DFT results

HSE06+SOC run on Ir4Si5 (space group P21/m) finished: Seebeck coefficient along the maximum-conductivity direction at zero doping and T = 300 K = 0 uV/K, Seebeck coefficient along the maximum-conductivity direction at zero doping and T = 600 K = 0 uV/K, Seebeck coefficient along the maximum-conductivity direction at zero doping and T = 900 K = 1 uV/K, zero-doping Seebeck coefficient at 300 K in the second most conductive principal direction = -4 uV/K, zero-doping Seebeck coefficient at 600 K in the second most conductive principal direction = -7 uV/K, zero-doping Seebeck coefficient at 900 K in the second most conductive principal direction = -10 uV/K